Simulation summary

formula; symmetry; system; functional; result; experimental value
WTeMoO9; P3m1; +4.5% shear strain between [0001] and [1-100]; PBE0@PBE; calculated band gap 3.89 eV; -
CsSrI3; Cmcm; -; r2SCAN+rVV10; "mass density 4.29 g/cc; energy above the lowest-energy combination of other phases 0 meV per atom; cohesive energy (E_coh) 3.33 eV per atom"; CsSrI3 (Cmcm): density = 4.25 g/cm³ (single crystal, Eu-doped)